First-principles data

crystal  symmetry  functional  refractive index at 589 nm (E ⊥ c)  c-axis refractive index at 589 nm
rhombohedral B2 Bi1 Ca1 O6  R-3  r²SCAN shifted to the HSE06 gap  2.71  2.13